First-principles data

| crystal | space group | theory | remark | total magnetic moment [μB/formula unit] |
|---|---|---|---|---|
| LuNb₃H₈ | Pm3̄m | DFT-PBE | - | 0.00 |
| L11 PtCo | R-3m | WC | - | 2.14 |
| MgY2CoO6 | R-3 | r2SCAN-L | other calculations of this phase find no net moment | 1.0 |
| FeRh₂BO₆ | Pnma | r2SCAN+U | - | 0.00 |